First-principles data

With r2SCAN+rVV10, we obtain for Cu2ZnGeS4(001) on Ca3Ti2O7(100) a work of separation of 0.911 J/m², a shortest distance across of 1.92 Å and an interface dipole of 1.69 eV.
With r2SCAN+rVV10, we obtain for hexagonal WSe$_{2}$(0001) grown on rhombohedral Sb$_{2}$Te$_{3}$(0001) a work of separation of 0.278 J/m², a shortest distance across of 3.65 Å and an interface dipole of -0.0135 eV.